When thulium manganese tin sulfide (Tm6MnSn2S14) (P3) is calculated with r²SCAN, the thermal-conductivity-weighted median phonon mean free path at 300 K from r2SCAN BTE calculations is 18.7 nm and the Γ_4ph/Γ_total of heat-carrying phonons at 300 K (r2SCAN, BTE) is 11.9 %.